Computed values

[r2SCAN+rVV10] MnSrBaSe3 (No. 62): conventional cell volume = 683.3 Å³, number of atoms in the cell = 24
[TPSS] w-BN: volume of the conventional unit cell = 23.89 Å³, number of formula units Z = 2
[PBEsol] CoSnNi6 (P4/mmm): cell volume (16 atoms) = 182.9 Å³
[r2SCAN] Ba2B2O5 (No. 71): volume of the conventional unit cell (18 atoms) = 322.6 Å³, volume per atom = 17.92 Å³
[r2SCAN] ScNi5 (F-43m): cell volume = 292.3 Å³, number of atoms in the cell = 24
[MACE-MPA-0 (machine-learned potential)] ZnRh2Y2 (No. 15): cell volume (20 atoms) = 406.8 Å³
[r2SCAN] Mo3Al2N6 (No. 193): volume of the unit cell (Z = 2) = 212.3 Å³
[BEEF-vdW] BiTlCl6 (No. 166): unit cell volume (hexagonal axes) = 879.9 Å³, number of atoms in the cell = 24
[MACE-MPA-0 (machine-learned potential)] GaPtRuGe (No. 216): conventional cell volume = 233.2 Å³, number of atoms in the cell = 16
[optPBE-vdW] CaPb2SnTe4 (P2/m): cell volume V = 277.9 Å³, number of atoms in the cell = 8
[N12] NiZnO2 (No. 47): unit cell volume (4 atoms) = 36.59 Å³, volume per atom = 9.149 Å³
[PBE] Al3MnO6 (No. 146): volume of the conventional unit cell (hexagonal axes) = 274.5 Å³, number of atoms in the cell = 30, volume per atom = 9.152 Å³